Calculated properties

| compound | symmetry | method | remark | result |
|---|---|---|---|---|
| Rb2NaGaBi2 | Ibam, #72 | r²SCAN+rVV10 shifted to the HSE06 gap | - | calculated absorption threshold measured from the band-gap energy 0.19 eV; E_onset (direct absorption, α = 10/μm) 1.35 eV; linear absorption coefficient (direct transitions, 589 nm) 36 per μm; ideal solar cell efficiency for a 0.5 μm thick absorber with direct absorption only 21.1 % |
| CsOsH2Br8 | P-1, #2 | r²SCAN+rVV10 shifted to the HSE06 gap | - | calculated absorption threshold measured from the band-gap energy 0.05 eV; E_onset (direct absorption, α = 10/μm) 1.81 eV; linear absorption coefficient (direct transitions, 589 nm) 21 per μm; ideal solar cell efficiency for a 0.5 μm thick absorber with direct absorption only 28.4 % |
| Na3AmBr6 | R3, #146 | r²SCAN+rVV10 shifted to the HSE06 gap | - | calculated absorption threshold measured from the band-gap energy 0.05 eV; E_onset (direct absorption, α = 10/μm) 3.73 eV; linear absorption coefficient (direct transitions, 589 nm) 0.00 per μm; ideal solar cell efficiency for a 0.5 μm thick absorber with direct absorption only 4.8 % |
| LiPtBr4 | P21/c, #14 | r²SCAN+rVV10 shifted to the HSE06 gap | - | calculated absorption threshold measured from the band-gap energy 0.04 eV; E_onset (direct absorption, α = 10/μm) 1.77 eV; linear absorption coefficient (direct transitions, 589 nm) 0.21 per μm; ideal solar cell efficiency for a 0.5 μm thick absorber with direct absorption only 24.6 % |
| Rb2Ag2ThS4 | C2/m | r²SCAN+rVV10 shifted to the HSE06 gap | - | calculated absorption threshold measured from the band-gap energy 0.52 eV; E_onset (direct absorption, α = 10/μm) 3.52 eV; linear absorption coefficient (direct transitions, 589 nm) 0.00 per μm; ideal solar cell efficiency for a 0.5 μm thick absorber with direct absorption only 6.0 % |
| Zn3AsIBr2 | Pm, #6 | r²SCAN+rVV10 shifted to the HSE06 gap | - | calculated absorption threshold measured from the band-gap energy 0.30 eV; E_onset (direct absorption, α = 10/μm) 3.64 eV; linear absorption coefficient (direct transitions, 589 nm) 0.00 per μm; ideal solar cell efficiency for a 0.5 μm thick absorber with direct absorption only 9.7 % |
| YCuSnSe3 | Cmcm | r²SCAN shifted to the HSE06 gap | - | calculated absorption threshold measured from the band-gap energy 0.47 eV; E_onset (direct absorption, α = 10/μm) 2.63 eV; linear absorption coefficient (direct transitions, 589 nm) 0.82 per μm; ideal solar cell efficiency for a 0.5 μm thick absorber with direct absorption only 15.1 % |
| Rb3Ti2Br9 | Cmc21 | r²SCAN+U+rVV10 shifted to the HSE06 gap | - | calculated absorption threshold measured from the band-gap energy 0.19 eV; E_onset (direct absorption, α = 10/μm) 3.79 eV; linear absorption coefficient (direct transitions, 589 nm) 0.00 per μm; ideal solar cell efficiency for a 0.5 μm thick absorber with direct absorption only 9.2 % |
| Li3Ce2TiSe6 | C2/m, #12 | r²SCAN shifted to the HSE06 gap | - | calculated absorption threshold measured from the band-gap energy 0.29 eV; E_onset (direct absorption, α = 10/μm) 4.11 eV; linear absorption coefficient (direct transitions, 589 nm) 0.00 per μm; ideal solar cell efficiency for a 0.5 μm thick absorber with direct absorption only 10.4 % |
| La2MnZrS6 | P21/c, #14 | r²SCAN shifted to the HSE06 gap | - | calculated absorption threshold measured from the band-gap energy 0.25 eV; E_onset (direct absorption, α = 10/μm) 2.81 eV; linear absorption coefficient (direct transitions, 589 nm) 0.00 per μm; ideal solar cell efficiency for a 0.5 μm thick absorber with direct absorption only 11.1 % |
| PrTeCl | P4/nmm, #129 | r²SCAN+rVV10 shifted to the HSE06 gap | 4f levels left out | calculated absorption threshold measured from the band-gap energy 0.34 eV; E_onset (direct absorption, α = 10/μm) 2.71 eV; linear absorption coefficient (direct transitions, 589 nm) 2.7 per μm; ideal solar cell efficiency for a 0.5 μm thick absorber with direct absorption only 23.1 % |
| Cs2MnTiS4 | Fddd, #70 | r²SCAN+rVV10 shifted to the HSE06 gap | - | calculated absorption threshold measured from the band-gap energy 0.51 eV; E_onset (direct absorption, α = 10/μm) 3.60 eV; linear absorption coefficient (direct transitions, 589 nm) 0.00 per μm; ideal solar cell efficiency for a 0.5 μm thick absorber with direct absorption only 4.3 % |
| Ga2AlCrS6 | C2/c, #15 | r²SCAN shifted to the HSE06 gap | - | calculated absorption threshold measured from the band-gap energy 0.26 eV; E_onset (direct absorption, α = 10/μm) 3.09 eV; linear absorption coefficient (direct transitions, 589 nm) 0.00 per μm; ideal solar cell efficiency for a 0.5 μm thick absorber with direct absorption only 11.3 % |
| AcHfIrO6 | P312, #149 | r²SCAN shifted to the HSE06 gap | - | calculated absorption threshold measured from the band-gap energy 0.00 eV; E_onset (direct absorption, α = 10/μm) 1.69 eV; linear absorption coefficient (direct transitions, 589 nm) 3.6 per μm; ideal solar cell efficiency for a 0.5 μm thick absorber with direct absorption only 27.0 % |
| Na2NbI6 | R-3, #148 | r²SCAN+rVV10 shifted to the HSE06 gap | - | calculated absorption threshold measured from the band-gap energy 0.14 eV; linear absorption coefficient (direct transitions, 589 nm) 1.4 per μm; ideal solar cell efficiency for a 0.5 μm thick absorber with direct absorption only 25.2 % |
| Tl3Mn2PaS6 | C2/m | r²SCAN shifted to the HSE06 gap | - | calculated absorption threshold measured from the band-gap energy 0.10 eV; E_onset (direct absorption, α = 10/μm) 2.18 eV; linear absorption coefficient (direct transitions, 589 nm) 5.3 per μm; ideal solar cell efficiency for a 0.5 μm thick absorber with direct absorption only 22.2 % |
| CsTaS3 | P63mc, #186 | r²SCAN+rVV10 shifted to the HSE06 gap | - | calculated absorption threshold measured from the band-gap energy 0.60 eV; E_onset (direct absorption, α = 10/μm) 2.50 eV; linear absorption coefficient (direct transitions, 589 nm) 6.7 per μm; ideal solar cell efficiency for a 0.5 μm thick absorber with direct absorption only 16.8 % |
| C18H13ClN2O | P-1, #2 | r²SCAN+rVV10 shifted to the HSE06 gap | - | calculated absorption threshold measured from the band-gap energy 0.00 eV; linear absorption coefficient (direct transitions, 589 nm) 0.00 per μm; ideal solar cell efficiency for a 0.5 μm thick absorber with direct absorption only 19.8 % |
| BaYbI4 | P2/m | r²SCAN shifted to the HSE06 gap+SOC | - | calculated absorption threshold measured from the band-gap energy 0.00 eV; E_onset (direct absorption, α = 10/μm) 6.37 eV; linear absorption coefficient (direct transitions, 589 nm) 0.00 per μm; ideal solar cell efficiency for a 0.5 μm thick absorber with direct absorption only 16.1 % |
| Li2PaSe3 | Immm, #71 | r²SCAN shifted to the HSE06 gap | - | calculated absorption threshold measured from the band-gap energy 0.08 eV; E_onset (direct absorption, α = 10/μm) 3.86 eV; linear absorption coefficient (direct transitions, 589 nm) 0.13 per μm; ideal solar cell efficiency for a 0.5 μm thick absorber with direct absorption only 14.8 % |
| Li2MgPuS4 | P2/m | r²SCAN shifted to the HSE06 gap | - | calculated absorption threshold measured from the band-gap energy 0.15 eV; E_onset (direct absorption, α = 10/μm) 2.71 eV; linear absorption coefficient (direct transitions, 589 nm) 2.4 per μm; ideal solar cell efficiency for a 0.5 μm thick absorber with direct absorption only 21.3 % |
| K3TlPu2Se6 | C2/m, #12 | r²SCAN+rVV10 shifted to the HSE06 gap | - | calculated absorption threshold measured from the band-gap energy 0.05 eV; E_onset (direct absorption, α = 10/μm) 1.01 eV; linear absorption coefficient (direct transitions, 589 nm) 14 per μm; ideal solar cell efficiency for a 0.5 μm thick absorber with direct absorption only 17.1 % |
| MnPtO4 | P21/c, #14 | r²SCAN+U shifted to the HSE06 gap | - | calculated absorption threshold measured from the band-gap energy 0.31 eV; E_onset (direct absorption, α = 10/μm) 1.96 eV; linear absorption coefficient (direct transitions, 589 nm) 19 per μm; ideal solar cell efficiency for a 0.5 μm thick absorber with direct absorption only 21.4 % |
| C11H11ClO3 | P21, #4 | r²SCAN+rVV10 shifted to the HSE06 gap | - | calculated absorption threshold measured from the band-gap energy 0.07 eV; E_onset (direct absorption, α = 10/μm) 3.15 eV; linear absorption coefficient (direct transitions, 589 nm) 0.00 per μm |